{"compound": "hexagonal HfSiC2", "space_group": "P63mc", "system": "P3m1 chemical order, 50% hetero-pairs", "method": "MACE-MPA-0 (machine-learned potential)", "energy relative to the P3m1 order with 25% unlike pairs [meV/atom]": 137.7}
{"compound": "trigonal ordered Mg0.5Zn0.5Se", "space_group": "P3m1", "system": "P3m1 chemical order, 12% hetero-pairs", "method": "LDA", "remark": "doubtful: it includes the strain energy of another functional's geometry", "energy relative to the P3m1 order with 25% unlike pairs [meV/atom]": -1.999}
{"compound": "trigonal ordered CdS0.5Te0.5", "space_group": "P3m1", "system": "P3m1 chemical order, 12% hetero-pairs", "method": "Stillinger-Weber (force field)", "energy relative to the P3m1 order with 25% unlike pairs [meV/atom]": -0.102}